| Compound | Space group | System | Theory | Remark | Result |
|---|---|---|---|---|---|
| RuSeS | P2$_1$3 | - | r2SCAN meta-GGA | - | bulk modulus 164 GPa |
| RhW$_3$ | Immm | - | GGA-PBEsol | - | volume 15.3 Å³/atom |
| Zn$_4$AuSc$_5$ | P4/mmm | - | r2SCAN meta-GGA | - | mean Bader charge (Sc) 1.49 e; mean Bader charge (Au) -1.79 e; mean Bader charge (Zn) -1.41 e |
| HfMnAuRh | F-43m | on the lattice of HfMnIrRh | WC | - | density of states within about 0.2 eV of the Fermi level 0.738 states/eV per atom; mean Fermi velocity 5.107 10⁵ m/s; spin polarisation near the Fermi level -22.16 %; largest spin moment on one atom 3.755 μB |
| AlMo$_4$MgC$_2$ | P$\bar{6}$m2 | - | r2SCAN meta-GGA | - | volume 13.8 Å³/atom |
| a-Ge$_{31}$As$_{38}$Se$_{31}$ (at.%) | - | - | r²SCAN+rVV10 | a learned potential made the glass; its conductivities tend to be high | Cahill-Pohl minimum thermal conductivity at 300 K 0.38 W/(m K); Cahill-Pohl minimum thermal conductivity at high temperature 0.39 W/(m K); longitudinal speed of sound 2.93 km/s; transverse speed of sound 1.62 km/s |
| Sn$_2$In$_3$Sr$_3$ | Cmcm | - | r2SCAN meta-GGA | - | electrons per atom (filled shells, In 5s) 1.4; band centre from the Fermi level (filled shells, In 5s) -5.58 eV; electrons per atom (filled shells, In 5p) 2.5; band centre from the Fermi level (filled shells, In 5p) -2.45 eV; electrons per atom (filled shells, Sn 5s) 1.4; band centre from the Fermi level (filled shells, Sn 5s) -7.62 eV |
| PuOCl | P4/nmm | - | r²SCAN+U | - | sizes of spin moments (with spin-orbit coupling, Pu) 4.24 μB; net spin moment (with spin-orbit coupling) 4.85 μB per formula unit |
| Sc$_2$Cu$_2$YTe$_2$O$_4$ | I4/mmm | on the lattice of YCu2Bi2Te2O4 | r²SCAN+D3(BJ) | - | density of states within about 0.4 eV of the Fermi level 0.143 states/eV per atom |
| cubic Rb$_2$TeI$_6$ | - | hole transport | HSE06 + SOC | - | Seebeck coefficient at 600 K (doping 1e+18 per cm³) 711 μV/K; Seebeck coefficient at 600 K (doping 1e+19 per cm³) 513 μV/K; Seebeck coefficient at 600 K (doping 1e+20 per cm³) 315 μV/K; Seebeck coefficient at 600 K (doping 1e+21 per cm³) 121 μV/K |
| PuMnAg$_2$O$_6$ | R$\bar{3}$ | - | r2SCAN meta-GGA | - | energy above hull 101 meV/atom; cohesive energy 4.57 eV/atom; density 8.56 g/cm³; formation energy with spin-orbit coupling -1.682 eV/atom |
| BiYCaSe$_4$ | P2/m | conduction electrons | r²SCAN + SOC | - | Seebeck coefficient at 300 K (doping 1e+18 per cm³) -497 μV/K; Seebeck coefficient at 300 K (doping 1e+19 per cm³) -301 μV/K; Seebeck coefficient at 300 K (doping 1e+20 per cm³) -123 μV/K; Seebeck coefficient at 300 K (doping 1e+21 per cm³) -21 μV/K |
| Zn$_5$MgS$_2$Se$_4$ | Cm | -0.5% uniaxial strain along [001] | HSE03 | - | theoretical band gap 2.55 eV |
| Ba$_2$CN$_2$F$_2$ | P$\bar{3}$m1 | - | r2SCAN meta-GGA | - | electronic permittivity 2.65; ionic permittivity 5.15; refractive index 1.63; birefringence 0.173; reflectance below the gap 0.057; electronic polarisability 12.0 Å³ per formula unit |
| K$_3$SeO$_4$F | I4/mcm | - | r2SCAN meta-GGA | - | distance to the next valence band 0.00 eV |
| Pu$_3$BiNa$_4$S$_8$ | R$\bar{3}$m | - | r2SCAN meta-GGA | - | energy above hull 0.0 meV/atom; cohesive energy 4.18 eV/atom; density 5.61 g/cm³; formation energy with spin-orbit coupling -1.642 eV/atom |
| CdInLa$_2$ | P4/mmm | - | PET-OMat-S (machine-learned potential) | - | formation energy -0.44 eV/atom |
| C$_8$H$_{16}$B$_2$CaN$_4$ | Ccce | - | r²SCAN+rVV10 | - | energy above hull 366 meV/atom; cohesive energy 4.41 eV/atom; density 1.23 g/cm³ |
| interface between YSn$_3$ and InAs(001) | - | - | r²SCAN with HSE06 band edges | this method failed its lab check | electron barrier -0.66 eV; hole barrier 0.91 eV |
| Cu2AuSn | Ama2 | - | r2SCAN meta-GGA | - | interband ε2 (3 eV) 10; interband ε2 (5 eV) 6.0 |
| Ti$_2$AlN(0001)/BeO(10$\bar{1}$0) interface | - | - | r²SCAN+rVV10 | - | shortest distance across 2.13 Å; interface dipole 1.54 eV |
| PuLa$_3$Rb$_3$O$_8$ | R$\bar{3}$m | - | r²SCAN+U | - | magnetic moment 0.27 μB/atom |
| Ir$_4$Ni$_3$Mo$_2$ | C2/m | - | r2SCAN meta-GGA | - | states at the Fermi level per eV per atom of its element (Mo 4d) 0.67; states at the Fermi level per eV per atom of its element (Ni 3d) 1.11; states at the Fermi level per eV per atom of its element (Ir 5d) 0.84 |
| Ir$_2$Ti (100) | C2/m | - | r2SCAN meta-GGA | - | work function 4.18 eV |
| WMgF$_6$ (01$\bar{1}$2) | R$\bar{3}$ | - | r2SCAN meta-GGA | - | surface energy 0.38 J/m2 |
| V$_5$Te$_8$ | P$\bar{3}$m1 | - | r²SCAN+rVV10 | - | electrons per atom (filled shells, V 3d) 3.9; band centre from the Fermi level (filled shells, V 3d) -1.66 eV; electrons per atom (filled shells, Te 5s) 1.8; band centre from the Fermi level (filled shells, Te 5s) -11.30 eV; electrons per atom (filled shells, Te 5p) 4.4; band centre from the Fermi level (filled shells, Te 5p) -2.95 eV |
| 4M-YSeF | - | at 300 K | r2SCAN meta-GGA | - | median free path (heat carriers) 28 nm; median speed (heat carriers) 2.0 km/s; median lifetime (heat carriers) 12 ps |
| SnIn$_2$Te | I$\bar{4}$2d | - | QSGW | - | theoretical band gap 0.31 eV |
| La4O | Pm-3m | - | r²SCAN+D4 | - | volume 27.8 Å³/atom |
| FePt3O8 | P63mc | - | r2SCAN meta-GGA | - | volume 11.7 Å³/atom |
| ZnBi$_2$F$_{11}$ | Ibam | - | HSE06 hybrid DFT | - | theoretical band gap with spin-orbit coupling 0.00 eV |
| MoTi$_2$Hf | P4/mmm | - | r2SCAN meta-GGA | - | field gradient Vzz (Hf) -9.11 ×10²¹ V/m²; field gradient's asymmetry (Hf) 0.00; quadrupole coupling size (Hf) 743 MHz; highest NQR line (Hf) 159 MHz; field gradient Vzz (Ti) 1.70 ×10²¹ V/m²; field gradient's asymmetry (Ti) 0.00 |